Computed values

r2SCAN+rVV10 run on ZrHTeI in No. 160 finished: in-plane (ab) electron effective mass = 1.1 m0, electron effective mass m_e* along the c direction = 0.43 m0
r2SCAN+U run on Na3Cr4F12 in No. 148 finished: in-plane (ab) electron effective mass = 3.6 m0, electron effective mass m_e* along the c direction = 3.8 m0
r2SCAN+U run on NiU2O6 in No. 150 finished: in-plane (ab) electron effective mass = 22 m0, electron effective mass m_e* along the c direction = 11 m0
r2SCAN run on alpha-TbB3O6 finished: b-axis electron effective mass = 1.4 m0, m_e* (10° from c*) = 2.3 m0, electron mass 10° off the a-axis = 5.6 m0
r2SCAN+rVV10 run on PbS in Pnma finished: b-axis electron effective mass = 0.21 m0, electron effective mass m_e* along the c direction = 0.21 m0, electron mass parallel to the a-axis = 0.45 m0; vs experimental value: PbS (Fm-3m): electron mass = 0.1 m_e; PbS (halite, Fm-3m): electron mass = 0.16 m_e
r2SCAN run on MnAlCm3S7 in No. 173 finished: electron effective mass m_e* along the c direction = 1.9 m0
r2SCAN run on Ac2Cu2O5 in No. 12 finished: b-axis electron effective mass = 2.9 m0, electron mass 13° off the c-axis = 8.8 m0, electron effective mass m* along a direction tilted 13° from the reciprocal axis a* = 39 m0
r2SCAN run on MgMo3S4 in No. 2 finished: electron mass 12° off the a-axis = 0.71 m0, m_e* (15° from [01−1]) = 0.79 m0, m_e* (23° from [011]) = 1.8 m0
r2SCAN run on Sc3Am(BO3)4 in No. 5 finished: electron mass parallel to the a-axis = 35 m0
r2SCAN+rVV10 run on Cs2Sc2ZrSe6 in No. 12 finished: b-axis electron effective mass = 0.49 m0, electron mass 6° off the a-axis = 0.70 m0, m_e* (6° from c*) = 1.7 m0
r2SCAN run on Re4Ge7 in P-4c2 finished: in-plane (ab) electron effective mass = 1.3 m0, electron effective mass m_e* along the c direction = 4.2 m0
r2SCAN+U run on NaLi2TiCl6 in No. 1 finished: m_e* (7° from [110]) = 9.3 m0, m_e* (15° from [1−10]) = 15 m0, m_e* (16° from c*) = 34 m0
r2SCAN+U run on ZnCrSi4O10 in No. 130 finished: in-plane (ab) electron effective mass = 0.58 m0, electron effective mass m_e* along the c direction = 0.53 m0
r2SCAN run on Au2Al2Se3S in No. 5 finished: electron effective mass m* along a direction tilted 22° from the reciprocal axis a* = 0.29 m0, m_e* (19° from [10−1]) = 0.36 m0, b-axis electron effective mass = 0.63 m0
r2SCAN+rVV10 run on Ba6As2SeS in P21/c finished: electron mass 15° off the c-axis = 2.8 m0, electron effective mass m* along a direction tilted 15° from the reciprocal axis a* = 6.8 m0, b-axis electron effective mass = 7.1 m0
r2SCAN+U run on jarosite-type NaV3(SO4)2(OH)6 finished: in-plane (ab) electron effective mass = 4.9 m0
r2SCAN run on Rb3Np2O5F2 in No. 139 finished: in-plane (ab) electron effective mass = 3.5 m0
r2SCAN+rVV10 run on ZnIn2Se4 in I-4 finished: in-plane (ab) electron effective mass = 0.14 m0, electron effective mass m_e* along the c direction = 0.18 m0
r2SCAN run on KNiIO6 in No. 149 finished: in-plane (ab) electron effective mass = 3.6 m0, electron effective mass m_e* along the c direction = 29 m0
r2SCAN+rVV10 run on LaPuBr5 in P21/m finished: b-axis electron effective mass = 1.1 m0, effective mass of electrons in the [10−1] direction = 23 m0, electron mass 28° off the a-axis = 43 m0
r2SCAN+rVV10 run on KMnBi in P4/nmm finished: in-plane (ab) electron effective mass = 0.16 m0, electron effective mass m_e* along the c direction = 0.21 m0
r2SCAN+rVV10 run on ZrP2S7 in No. 70 finished: electron effective mass m_e* along the c direction = 1.4 m0, electron mass parallel to the a-axis = 4.8 m0, b-axis electron effective mass = 5.2 m0
r2SCAN+rVV10 run on CH6N6O in No. 14 finished: b-axis electron effective mass = 2.8 m0, electron effective mass m_e* along the c direction = 16 m0
r2SCAN+rVV10 run on Cs2Ac2US6 in No. 12 finished: electron mass parallel to the a-axis = 6.0 m0, b-axis electron effective mass = 13 m0
r2SCAN run on Sr4LaO(BO3)3 in No. 8 finished: electron mass 5° off the c-axis = 0.47 m0, b-axis electron effective mass = 0.65 m0, electron effective mass m* along a direction tilted 5° from the reciprocal axis a* = 0.80 m0
r2SCAN+rVV10 run on C5H9N3O in No. 14 finished: electron effective mass m* along a direction tilted 26° from the reciprocal axis a* = 4.2 m0, m_e* (4° from [10−1]) = 8.8 m0, b-axis electron effective mass = 19 m0
r2SCAN+rVV10 run on Cs3HIF in No. 11 finished: b-axis electron effective mass = 0.81 m0, m_e* (4° from [101]) = 0.90 m0, m_e* (7° from [10−1]) = 4.8 m0
r2SCAN run on CaTa2O(P4O13)(P2O7) in C2/m finished: b-axis electron effective mass = 0.53 m0, electron mass parallel to the a-axis = 45 m0
r2SCAN run on K3AgH4 in Imm2 finished: electron effective mass m_e* along the c direction = 0.56 m0, electron mass parallel to the a-axis = 0.69 m0, b-axis electron effective mass = 1.2 m0
r2SCAN+U+rVV10 run on ZnMn5Cl12 in No. 12 finished: b-axis electron effective mass = 1.1 m0, electron mass parallel to the a-axis = 1.1 m0
r2SCAN+rVV10 run on C22H13ClN2 in P-1 finished: electron mass 6° off the c-axis = 1.7 m0, m_e* (19° from [1−10]) = 16 m0
r2SCAN+U+rVV10 run on MnSn5Br12 in No. 12 finished: electron mass parallel to the a-axis = 0.35 m0, b-axis electron effective mass = 0.35 m0